DFT results

Calculations on orthorhombic In1 Pd1 Ta1 (Cmcm) with HISS yield an average DOS within approximately ±0.2 eV of the Fermi level of 0.261 states/eV per atom.
Calculations on hexagonal Al1 C1 Cr1 Ta1 (P-6m2) with GGA-PBEsol yield an average DOS within approximately ±0.2 eV of the Fermi level of 0.604 states/eV per atom, a spin polarization P close to the Fermi level of 17.87 %, a G_VRH of 126.7 GPa, an E_VRH of 310.2 GPa, a second-order elastic constant C11 of 353.7 GPa and a second-order elastic constant C12 of 83.53 GPa.
With GGA-PBEsol, we obtain for trigonal ordered Cs0.5Rb1.5KAs (P3m1) an average DOS within approximately ±0.2 eV of the Fermi level of 0.507 states/eV per atom.
Calculations on TiMoSi (P4/nmm) with optB88-vdW yield an average DOS within approximately ±0.2 eV of the Fermi level of 0.691 states/eV per atom.
Calculations on φ-AgIn2 (uniaxial strain ∥ [001]: +1.5%) with GGA-PBEsol yield an average DOS within approximately ±0.2 eV of the Fermi level of 0.382 states/eV per atom.
Calculations on a tetragonal Al2 O1 Y4(100) slab (I4/mmm) (4.5 Å thick film) with SOGGA yield an average DOS within approximately ±0.2 eV of the Fermi level of 0.904 states/eV per atom.
With r2SCAN+SOC, we obtain for trigonal C2 La1 N1 Y2 (P-3m1) an average DOS within approximately ±0.2 eV of the Fermi level of 1.050 states/eV per atom.
With r2SCAN+rVV10+SOC, we obtain for tetragonal B2 La2 Ni1 Pd1 Rh4 (I4/mmm) (uniaxial strain ∥ [001]: -3%) an average DOS within approximately ±0.2 eV of the Fermi level of 0.130 states/eV per atom, a strain energy per atom of 10.10 meV atom⁻¹ and a σ (uniaxial, tension positive) of -7.272 GPa.
Calculations on Sc2MnCo2Sn (P-3m1) with r²SCAN yield an average DOS within approximately ±0.2 eV of the Fermi level of 0.289 states/eV per atom, a spin polarization P close to the Fermi level of 46.69 % and a highest spin magnetic moment among all atomic sites of 3.705 Bohr magnetons.
Calculations on hexagonal Cu3 Sn1 (P63/mmc) ((11-20) biaxial strain, ε = +1.5%) with LDA (remark: doubtful) yield an average DOS within approximately ±0.2 eV of the Fermi level of 0.277 states/eV per atom.
With HSE, we obtain for cubic Au1 Li2 Zn1 (F-43m) an average DOS within approximately ±0.2 eV of the Fermi level of 0.291 states/eV per atom and a Fermi velocity averaged over the Fermi surface of 10.60 10⁵ m/s.
With vdW-DF, we obtain for orthorhombic Nb1 Si4 V1 W2 (Pmm2) an average DOS within approximately ±0.2 eV of the Fermi level of 0.553 states/eV per atom.
With r²SCAN, we obtain for cubic Co1 Cu1 Ru1 Ta1 (F-43m) an average DOS within approximately ±0.2 eV of the Fermi level of 1.265 states/eV per atom, a Fermi velocity averaged over the Fermi surface of 2.187 10⁵ m/s, a free-carrier plasma energy averaged over all directions of 4.194 eV and a product of resistivity and electron mean free path, averaged over directions of 9.109 10⁻¹⁶ Ω m².
With GGA-PBEsol, we obtain for V5Ge (Cmmm) (on the lattice of V5Sn) an average DOS within approximately ±0.2 eV of the Fermi level of 0.987 states/eV per atom.
With r²SCAN, we obtain for a (001)-oriented film of Ni1 Si1 (thickness ≈ 8 Å, Ti substituted for the outermost Ni) an average DOS within approximately ±0.2 eV of the Fermi level of 0.636 states/eV per atom.
Calculations on yuanjiangite (AuSn) ((0001) biaxial strain, ε = -2.4%) with vdW-DF yield an average DOS within approximately ±0.2 eV of the Fermi level of 0.381 states/eV per atom, a Fermi velocity averaged over the Fermi surface of 10.86 10⁵ m/s and a mean biaxial stress (tension positive) of -1.711 GPa.
Calculations on SnCdZn2O4 (P3m1) with r2SCAN+rVV10 yield an average DOS within approximately ±0.2 eV of the Fermi level of 0.066 states/eV per atom.
Calculations on tetragonal Ir1 N2 Sr2 (I4/mmm) with HSEsol yield an average DOS within approximately ±0.2 eV of the Fermi level of 0.562 states/eV per atom.
Calculations on orthorhombic Sb1 Ti5 (Cmmm) with GGA-PBEsol yield an average DOS within approximately ±0.2 eV of the Fermi level of 1.166 states/eV per atom.
With optPBE-vdW, we obtain for NbVAu2 (P4/mmm) (-0.75% biaxial strain in the (110) plane) an average DOS within approximately ±0.2 eV of the Fermi level of 1.181 states/eV per atom and a Fermi velocity averaged over the Fermi surface of 3.230 10⁵ m/s.
With HSE, we obtain for a (110)-oriented film of Mg1 Sc1 Zr2 (thickness ≈ 9 Å, Zn substituted for the outermost Mg) an average DOS within approximately ±0.2 eV of the Fermi level of 0.936 states/eV per atom.
With LDA, we obtain for B19 NbPt an average DOS within approximately ±0.2 eV of the Fermi level of 0.859 states/eV per atom and a Fermi velocity averaged over the Fermi surface of 4.049 10⁵ m/s.
Calculations on trigonal Mg1 Zr1 (P-3m1) with GGA-PBEsol yield an average DOS within approximately ±0.2 eV of the Fermi level of 0.773 states/eV per atom, a free-carrier plasma energy averaged over all directions of 3.694 eV, a bare in-plane plasma frequency ωp,ab of 3.823 eV, a free-carrier plasma energy in the c direction of 3.422 eV, a product of resistivity and electron mean free path, averaged over directions of 16.92 10⁻¹⁶ Ω m² and a ρλ figure of merit for basal-plane transport of 15.22 10⁻¹⁶ Ω m².
Calculations on rhombohedral Ge3 Te4 (R-3m) (at the lattice parameters of Sn3Te4) with N12 yield an average DOS within approximately ±0.2 eV of the Fermi level of 0.723 states/eV per atom.
Calculations on tetragonal Fe1 In5 Y1 (P4/mmm) with LDA (remark: not the ground state) yield an average DOS within approximately ±0.2 eV of the Fermi level of 0.747 states/eV per atom, a spin polarization P close to the Fermi level of -49.25 % and a highest spin magnetic moment among all atomic sites of 1.374 Bohr magnetons.
Calculations on orthorhombic Ag3 Al5 (Pmm2) with r²SCAN yield an average DOS within approximately ±0.2 eV of the Fermi level of 0.277 states/eV per atom.
Calculations on a tetragonal Al3 Mo5(001) slab (I4/mcm) (11.1 Å thick film) with HSE yield an average DOS within approximately ±0.2 eV of the Fermi level of 0.473 states/eV per atom.
With GGA-PBEsol, we obtain for rhombohedral In3 Mg2 (R-3m) ((11-20) biaxial strain, ε = -1.5%) an average DOS within approximately ±0.2 eV of the Fermi level of 0.361 states/eV per atom and a mean biaxial stress (tension positive) of -1.372 GPa.
Calculations on trigonal Ag1 Al1 Co2 (P3m1) (under uniaxial strain of +2% in the [1-100] direction, other dimensions fixed) with r2SCAN+rVV10 yield an average DOS within approximately ±0.2 eV of the Fermi level of 0.444 states/eV per atom, a Fermi velocity averaged over the Fermi surface of 4.199 10⁵ m/s, a spin polarization P close to the Fermi level of -37.66 % and a highest spin magnetic moment among all atomic sites of 2.100 Bohr magnetons.
Calculations on TaNiCu (P-6m2) with r²SCAN yield an average DOS within approximately ±0.2 eV of the Fermi level of 0.658 states/eV per atom, a Fermi velocity averaged over the Fermi surface of 4.578 10⁵ m/s, a free-carrier plasma energy averaged over all directions of 5.741 eV, a bare in-plane plasma frequency ωp,ab of 5.239 eV, a free-carrier plasma energy in the c direction of 6.632 eV and a product of resistivity and electron mean free path, averaged over directions of 7.898 10⁻¹⁶ Ω m².
With GGA-PBEsol, we obtain for monoclinic ordered CaHf0.5Zr0.5Sb0.5P1.5 (Pm) ((001) biaxial strain, ε = -0.5%) an average DOS within approximately ±0.2 eV of the Fermi level of 0.201 states/eV per atom, a strain energy per atom of 0.454 meV atom⁻¹ and a mean biaxial stress (tension positive) of -0.634 GPa.
With HSE, we obtain for trigonal In3 Pd2 (P-3m1) ((0001) biaxial strain, ε = -1.6%) an average DOS within approximately ±0.2 eV of the Fermi level of 0.236 states/eV per atom.